First-principles data

Within r2SCAN, Ba4BiInO8 [Cmmm] is found to have a nearest neighbours (Bi–O) of 2.09 Å, a nearest neighbours (In–O) of 2.14 Å and a nearest neighbours (Ba–O) of 2.56 Å.
Within r2SCAN, ScVCo2Sb2 [Pmn21] is found to have a static permittivity of 30.9.
Within r2SCAN+rVV10, Li3PmHo2Te6 [C2/m] (remark: 4f levels left out) is found to have an energy above hull of 0.0 meV/atom, a density of 6.11 g/cm³ and a formation energy with spin-orbit coupling of -1.507 eV/atom.
Within PET-MAD-S 1.6 (machine-learned potential), CsScTe2 [P6_3/mmc] (remark: without LO-TO splitting) is found to have a top optical phonon of 251 cm⁻¹.
Within r2SCAN, ordered Al2Ge0.5Si0.5O5 [Amm2] is found to have a lattice constant a of 9.267 Å, a lattice constant b of 3.553 Å and a lattice constant c of 9.257 Å.
Within r2SCAN+rVV10, Tl3Cr2USe6 [C2/m] is found to have an electrons per atom (filled shells, Tl 6s) of 1.8, a band centre from the Fermi level (filled shells, Tl 6s) of -5.62 eV, an electrons per atom (filled shells, Tl 6p) of 1.0, an electrons per atom (filled shells, Cr 3d) of 4.7, a band centre from the Fermi level (filled shells, Cr 3d) of -2.62 eV and an electrons per atom (filled shells, U 6d) of 2.3.
MnPd12Bi3 [P4/mmm] was studied in r2SCAN, where its states at the Fermi level equals 0.25 per eV per atom.
C10H22Cl4Cu2N2 [P2_1/c] was studied in r2SCAN+rVV10, where its energy above hull equals 69 meV/atom, its cohesive energy equals 4.11 eV/atom and its density equals 1.92 g/cm³.
Li3CrPu2S6 [C2/m] was studied in r2SCAN, where its field gradient Vzz (Cr) equals 0.58 ×10²¹ V/m², its field gradient's asymmetry (Cr) equals 0.66, its quadrupole coupling size (Cr) equals 2.12 MHz and its highest NQR line (Cr) equals 1.13 MHz.
As2SSe2 [R-3m] was studied in rVV10, where its lowest optical phonon at the zone centre (negative if imaginary) equals 42.67 cm⁻¹.
BaCaBiAsO6 [R3] was studied in r2SCAN, where its energy of formation equals -2.08 eV per atom.
Within r2SCAN+rVV10, FrRuCl6 [R-3m] is found to have a field gradient Vzz (Fr) of 8.28 ×10²¹ V/m², a field gradient's asymmetry (Fr) of 0.03, a field gradient Vzz (Ru) of -0.32 ×10²¹ V/m², a field gradient's asymmetry (Ru) of 0.30, a quadrupole coupling size (Ru) of 3.52 MHz and a highest NQR line (Ru) of 1.04 MHz.
Within r2SCAN+rVV10, the (110) surface plane of chalcopyrite silver aluminium selenide is found to have a surface ionization energy of 6.11 eV.
Within r2SCAN, the (021) surface plane of AgZn3GaS5 [P1] (AgZn3GaS4-terminated, with S beneath, from the bulk band edges) is found to have a surface electron affinity of 3.88 eV.
The (010) surface plane of VNiAl [Cmcm] was studied in the study of adsorption in BEEF-vdW (on RPBE's structures), where its spread of the adsorption energy of H over BEEF-vdW's ensemble equals 0.07 eV, its spread of the adsorption energy of OH over BEEF-vdW's ensemble equals 0.24 eV and its spread of the adsorption energy of H less that of OH over BEEF-vdW's ensemble equals 0.26 eV.
Within r2SCAN+U shifted to the HSE06 gap, UV2O6 [P4_2/mnm] is found to have a refractive index at 589 nm (across c) of 3.04 and a refractive index at 589 nm (along c) of 2.59.
Zr2Co2Ni [Immm] was studied in HSE06 (remark: doubtful: it relaxed to a cell whose proportions differ from the given one's by over 8%), where its volume equals 15.0 Å³ per atom.
Within HSE03, ordered In0.5Al0.5ScO3 [Cm] is found to have a calculated band gap of 4.92 eV.
Within r2SCAN, the F-H pair (F_O–H_i) in wurtzite zinc oxide [P6_3mc] (remark: F_O–H_i(+2) is lower with its parts further apart) is found to have a transition level above valence band (+2/0) of 1.39 eV.
The (101) surface plane of Fe3Co4 [I4/mmm] (8.3 Å slab) was studied in EAM (force field), where its surface energy equals 2.06 J/m².
Ca3LaMg8 [R3m] was studied in r2SCAN, where its nearest neighbours (Mg–Mg) equals 3.10 Å, its nearest neighbours (La–Mg) equals 3.63 Å and its nearest neighbours (Ca–Mg) equals 3.64 Å.
SrAu2CuSn [I-4m2] was studied in PBEsol (remark: without LO-TO splitting), where its top optical phonon equals 152 cm⁻¹.
HfMoAl [Cmcm] was studied in r2SCAN, where its net moment equals 0.00 μB per atom.
Ag3ZnAl2 [Imma] was studied in r2SCAN, where its width of hyperbolic range equals 0.00 eV and its mean interband ε2 from 800 to 2500 nm equals 41.